## cubic GdNi2Sn intermetallic [Fm-3m, cubic]
r²SCAN results
volume of the conventional unit cell: 271.8 Å³
number of formula units Z: 4
volume per atom: 16.99 Å³